La3MgO (Pm-3m, cubic); DFT-PBEsol; unit cell volume (5 atoms): 128.3 Å³
NaSO4 (P-1, triclinic); r2SCAN+D3(BJ); unit cell volume (Z = 2): 149.5 Å³; volume per atom: 12.46 Å³
PtCaGe (P6_3/mmc, hexagonal); GAM (remark: doubtful: it relaxed to a cell whose proportions differ from the given one's by over 8%); unit cell volume: 129.7 Å³; number of atoms in the cell: 6; volume per atom: 21.62 Å³
Ru5VTa2 (Pbam, orthorhombic); DFT-PBEsol; volume of the conventional unit cell (Z = 2): 229.9 Å³
ZnMgTe2 (Cm, monoclinic); PET-OMat-S+D3(BJ) (machine-learned potential); conventional cell volume: 489.2 Å³; number of formula units Z: 4
PbAlP (R3m, rhombohedral); SevenNet-0 (machine-learned potential); volume of the unit cell (hexagonal axes): 467.5 Å³; number of atoms in the cell: 18; volume per atom: 25.97 Å³
Co3IrSiGe (Pm); SevenNet-0 (machine-learned potential); unit cell volume (12 atoms): 145.8 Å³
CdZrO3 (R-3); DFT (LDA); cell volume (hexagonal axes): 381.9 Å³; number of formula units Z: 6
MnCd3Se4 (R3m, rhombohedral); DFT (r2SCAN) (remark: not the ground state); unit cell volume (hexagonal axes, 24 atoms): 672.2 Å³
ZrHf2GeO8 (Amm2, orthorhombic); DFT-PBEsol; volume of the conventional unit cell: 257.9 Å³; number of formula units Z: 2
RuLa2Ba (Pmmn, orthorhombic); DFT (r2SCAN); unit cell volume: 310.2 Å³; number of formula units Z: 2
AcLiTeO5 (C2/c, monoclinic); DFT (r2SCAN); volume of the unit cell (Z = 4): 426.2 Å³
Al5Cu2RuAgNi (Cm, monoclinic); hybrid DFT (HSE06); unit cell volume (20 atoms): 290.3 Å³
HgNaCsTe2 (I-4m2, tetragonal); WC; conventional cell volume (Z = 2): 346.3 Å³
Pd8Mn (I4/mmm); MACE-MPA-0 (machine-learned potential); unit cell volume: 277.3 Å³; number of atoms in the cell: 18; volume per atom: 15.40 Å³
Al3Ir2Fe (P4/mmm, tetragonal); hybrid DFT (HSE06); conventional cell volume (6 atoms): 75.78 Å³; volume per atom: 12.63 Å³